Calculated properties

Task: estimate the r2SCAN with HSE06 band edges result for the Bi self-interstitial (Bi_{i}) in Bi4V2O11 in P-1, triclinic (in the growth that favours it most) (remark: further charges may be stable).
Answer: formation energy with Fermi level in mid gap 1.69 eV

Q: What does r2SCAN with spin–orbit coupling give for holes in KNOF2 in Pnma (remark: The holes are so heavy that they may hop rather than move in bands, which the calculation assumes)?
A: The Seebeck coefficient at 600 K (doping 1e+18 per cm³) is 899 μV/K, the Seebeck coefficient at 600 K (doping 1e+19 per cm³) is 701 μV/K, the Seebeck coefficient at 600 K (doping 1e+20 per cm³) is 502 μV/K and the Seebeck coefficient at 600 K (doping 1e+21 per cm³) is 302 μV/K.